According to HSE03, tetragonal Cu2Ti3 (I4/mmm) (remark: without LO-TO splitting) has an ω_max(Γ) of 288 cm⁻¹. At the r²SCAN + SOC level, Cu2ZnSiSe4 (I-42m) (remark: The undoped crystal's own electrons and holes change the coefficient by 10 μV/K or more up to 10¹⁸ per cm³ at 900 K, and the second set's often at heavier doping and lower temperature too. Those values hang on the gap, and on giving electrons and holes the same relaxation time. r2SCAN usually makes a gap too narrow. HSE06 gives these bands a gap of 1.50 eV) shows an electrical conductivity per relaxation time σ/τ of the undoped material at 600 K of 0.0024 ×10¹⁸ per Ω m s and an electrical conductivity per relaxation time σ/τ of the undoped material at 900 K of 0.059 ×10¹⁸ per Ω m s. According to r²SCAN, beta-VAgO3 (Cm) has a bulk modulus B of 89 GPa. According to r²SCAN, tetragonal SnIn2Ag5 (I4/mmm) has a Vzz at the In nucleus of 4.49 ×10²¹ V/m², an EFG asymmetry parameter η at the In site of 0.71, a modulus of the indium nuclear quadrupole coupling e²Qq/h of 83.7 MHz, a highest In NQR frequency of 13.4 MHz, a Vzz at the Sn nucleus of -7.85 ×10²¹ V/m² and an EFG asymmetry parameter η at the Sn site of 0.00. At the r²SCAN+rVV10 level, monoclinic SnCeNa2Se4 (P2/m) shows an occupation n_4p per Se atom of 4.7 and a centroid of the occupied Se 4p PDOS (EF = 0) of -2.48 eV. According to r²SCAN, rhombohedral AlGaB2N4 (R3m) (biaxially strained by -1% in the (0001) plane) has a calculated band gap of 3.12 eV. At the r²SCAN + SOC level, electrons in the conduction band of monoclinic Ca5Ge2N6 (C2/c) shows a peak thermoelectric power factor per relaxation time at 600 K for a thermopower magnitude of 100 μV/K or more of 6.4 ×10¹⁰ W/(m K² s) and a peak thermoelectric power factor per relaxation time at 900 K for a thermopower magnitude of 100 μV/K or more of 13 ×10¹⁰ W/(m K² s). At the r²SCAN+rVV10 shifted to the HSE06 gap level, orthorhombic ZrCs2P2 (Ibam) shows a calculated absorption threshold measured from the band-gap energy of 0.01 eV, a threshold energy for direct absorption of 10 per micrometer of 1.79 eV and a theoretical maximum power conversion efficiency of a 0.5 μm thick solar cell from direct absorption of 32.7 %. At the r²SCAN level, RuPd (P4/nmm) shows a real dielectric function ε1(633 nm) of -31 and an imaginary part of the relative permittivity at 633 nm of 39. At the r²SCAN level, tetragonal Sn3CuO4 (I4mm) (remark: not the ground state; doubtful: it includes the strain energy of another functional's geometry) shows a ΔEf of -1.15 eV per atom. According to r²SCAN, BaHo2PdO5 (P4/mbm) has an average electron effective mass of 3.20 m_e. According to HSE06 + SOC, p-type conduction in monoclinic VCaF7 (P21/m) (remark: The holes are so heavy that they may hop rather than move in bands, which the calculation assumes) has a Seebeck coefficient at 900 K and a carrier concentration of 1e+18 cm⁻³ of 883 μV K⁻¹, a Seebeck coefficient at 900 K and a carrier concentration of 1e+19 cm⁻³ of 684 μV K⁻¹, a Seebeck coefficient at 900 K and a carrier concentration of 1e+20 cm⁻³ of 486 μV K⁻¹ and a Seebeck coefficient at 900 K and a carrier concentration of 1e+21 cm⁻³ of 288 μV K⁻¹. According to r²SCAN+rVV10, Ge2SeS (P21/m) has an average electron effective mass of 0.39 m_e. According to r²SCAN+rVV10, orthorhombic LaAsS (Pnma) has an elastic shear modulus of 50 GPa and a Young's modulus (Y) of 124 GPa. At the r²SCAN level, triclinic BaC2O4 (P-1) shows a stiffness matrix element C11 of 63.5 GPa, a stiffness matrix element C12 of 40.9 GPa, a stiffness matrix element C13 of 37.6 GPa, a stiffness matrix element C22 of 117 GPa, a stiffness matrix element C23 of 50.8 GPa and a stiffness matrix element C33 of 54.0 GPa. According to r²SCAN, monoclinic Mg5CuO6 (C2/m) has a bulk modulus B of 166 GPa.